[r²SCAN] SrPdGa3 (space group Cmcm): rms vibrational amplitude of Sr in the a direction at 298 K = 0.094 Å, RMS atomic displacement (Sr, b axis, 298 K) = 0.090 Å, r.m.s. amplitude of thermal vibration of Sr along the c-axis at T = 298 K = 0.087 Å, rms vibrational amplitude of Pd in the a direction at 298 K = 0.088 Å, RMS atomic displacement (Pd, b axis, 298 K) = 0.090 Å, r.m.s. amplitude of thermal vibration of Pd along the c-axis at T = 298 K = 0.099 Å
[r²SCAN] orthorhombic aluminum chromium sulfide AlCrS3 (space group Pnma): rms vibrational amplitude of Al in the a direction at 298 K = 0.103 Å, RMS atomic displacement (Al, b axis, 298 K) = 0.087 Å, r.m.s. amplitude of thermal vibration of Al along the c-axis at T = 298 K = 0.099 Å, rms vibrational amplitude of Cr in the a direction at 298 K = 0.088 Å, RMS atomic displacement (Cr, b axis, 298 K) = 0.077 Å, r.m.s. amplitude of thermal vibration of Cr along the c-axis at T = 298 K = 0.084 Å
[r²SCAN+rVV10] tetragonal silver iron gallium telluride AgFe2GaTe4 (space group I-42m): r.m.s. amplitude of thermal vibration of Te along the c-axis at T = 298 K = 0.123 Å, u_rms,⊥c(Te, 298 K) = 0.123 Å
[r²SCAN] Sr2La2O5 (space group Cmce): rms vibrational amplitude of Sr in the a direction at 298 K = 0.072 Å, RMS atomic displacement (Sr, b axis, 298 K) = 0.095 Å, r.m.s. amplitude of thermal vibration of Sr along the c-axis at T = 298 K = 0.097 Å, rms vibrational amplitude of La in the a direction at 298 K = 0.081 Å, RMS atomic displacement (La, b axis, 298 K) = 0.069 Å, r.m.s. amplitude of thermal vibration of La along the c-axis at T = 298 K = 0.067 Å